Calculated properties

DFT-r2SCAN run on Al₆Ni₂Y₃ (No. 229) finished: Al-site Vzz = 2.04 ×10²¹ V/m², Al-site field-gradient asymmetry parameter = 0.43, Al quadrupolar coupling magnitude = 7.23 MHz, highest nuclear quadrupole resonance frequency of aluminum = 2.10 MHz
r2SCAN+rVV10 run on Ag₂NaBr₂Cl (No. 36) finished: Na-site Vzz = 0.35 ×10²¹ V/m², Na-site field-gradient asymmetry parameter = 0.29, Na quadrupolar coupling magnitude = 0.887 MHz, highest nuclear quadrupole resonance frequency of sodium = 0.450 MHz, Ag-site Vzz = 1.38 ×10²¹ V/m², Ag-site field-gradient asymmetry parameter = 0.66
DFT-r2SCAN run on CrAlMgS₄ (No. 74) finished: Mg-site Vzz = 0.131 ×10²¹ V/m², Mg-site field-gradient asymmetry parameter = 0.63, Mg quadrupolar coupling magnitude = 0.631 MHz, highest nuclear quadrupole resonance frequency of magnesium = 0.177 MHz, Al-site Vzz = -0.32 ×10²¹ V/m², Al-site field-gradient asymmetry parameter = 0.03
DFT-r2SCAN run on Pt₂CoV₂ (No. 12) finished: V-site Vzz = 0.68 ×10²¹ V/m², V-site field-gradient asymmetry parameter = 0.90, V quadrupolar coupling magnitude = 0.857 MHz, highest nuclear quadrupole resonance frequency of vanadium = 0.168 MHz, Co-site Vzz = 5.91 ×10²¹ V/m², Co-site field-gradient asymmetry parameter = 0.75
DFT-r2SCAN run on Au6InAl (C2/m) finished: In-site Vzz = -3.20 ×10²¹ V/m², In-site field-gradient asymmetry parameter = 0.26, In quadrupolar coupling magnitude = 59.7 MHz, highest nuclear quadrupole resonance frequency of indium = 9.89 MHz, Al-site Vzz = -3.53 ×10²¹ V/m², Al-site field-gradient asymmetry parameter = 0.45
r2SCAN+rVV10 run on silver metaborate (No. 15) finished: Ag-site Vzz = -13.2 ×10²¹ V/m², Ag-site field-gradient asymmetry parameter = 0.80, B-site Vzz = -0.097 ×10²¹ V/m², B-site field-gradient asymmetry parameter = 0.13, B quadrupolar coupling magnitude = 0.095 MHz, highest nuclear quadrupole resonance frequency of boron = 0.048 MHz
DFT-r2SCAN run on Sr2Ni16Al (R3m) finished: Al-site Vzz = 0.25 ×10²¹ V/m², Al-site field-gradient asymmetry parameter = 0.00, Al quadrupolar coupling magnitude = 0.877 MHz, highest nuclear quadrupole resonance frequency of aluminum = 0.263 MHz
r2SCAN+rVV10 run on NpTlSe₂Cl (No. 11) finished: Tl-site Vzz = -3.80 ×10²¹ V/m², Tl-site field-gradient asymmetry parameter = 0.33, Cl-site Vzz = 4.37 ×10²¹ V/m², Cl-site field-gradient asymmetry parameter = 0.25, Cl quadrupolar coupling magnitude = 8.64 MHz, highest nuclear quadrupole resonance frequency of chlorine = 4.36 MHz
r2SCAN+rVV10 run on VTaTl₆S₈ (No. 215) finished: Ta-site Vzz = 0.00 ×10²¹ V/m², V-site Vzz = 0.00 ×10²¹ V/m²
DFT-r2SCAN run on Pt₄ZrSc₅ (No. 123) finished: Zr-site Vzz = 5.50 ×10²¹ V/m², Zr-site field-gradient asymmetry parameter = 0.00, Zr quadrupolar coupling magnitude = 23.4 MHz, highest nuclear quadrupole resonance frequency of zirconium = 7.03 MHz
r2SCAN+rVV10 run on IrIBr₆ (No. 12) finished: I-site Vzz = 151 ×10²¹ V/m², I-site field-gradient asymmetry parameter = 0.01, I quadrupolar coupling magnitude = 2514 MHz, highest nuclear quadrupole resonance frequency of iodine = 754 MHz
r2SCAN+rVV10 run on CdHgLi₂I₆ (No. 146) finished: Cd-site Vzz = 6.44 ×10²¹ V/m², Cd-site field-gradient asymmetry parameter = 0.00